| Crystal | Symmetry | Method | Result |
|---|---|---|---|
| Ti-Mo-Mn compound Ti$_{5}$MoMn$_{6}$ | Immm, orthorhombic | DFT (r2SCAN) | volume of the unit cell 311.4 Å³; number of formula units Z 2 |
| calcium cadmium germanide Ca$_{3}$Cd$_{2}$Ge$_{4}$ | C2/m, monoclinic | SevenNet-0 (machine-learned potential) | volume of the unit cell 431.7 Å³; number of atoms in the cell 18 |